We ran AM05 on AgPd (#156) and found that its unit cell volume is 62.14 Å³ and its number of atoms in the cell is 4.
We ran HSE06 on LaAgO (#129) and found that its unit cell volume (Z = 2) is 130.2 Å³ and its volume per atom is 21.71 Å³.
When BaRh2PbBi (#107) is calculated with r2SCAN, the volume of the unit cell is 262.4 Å³ and the number of formula units Z is 2.
We ran SevenNet-0 (machine-learned potential) on SrZn2 (#191) and found that its unit-cell volume (3 atoms) is 77.77 Å³.